Simulation summary

Formula  Symmetry  Theory  Principal EFG component V_zz at the Lu site [×10²¹ V/m²]  Asymmetry parameter of the electric field gradient at Lu  Lu quadrupolar coupling constant C_Q (absolute value) [MHz]  Maximum lutetium nuclear quadrupole resonance (NQR) frequency [MHz]  Principal EFG component V_zz at the U site [×10²¹ V/m²]  Asymmetry parameter of the electric field gradient at U
Lu6UO12  R-3  r2SCAN meta-GGA  -24.4  0.37  2057  435  57.3  0.00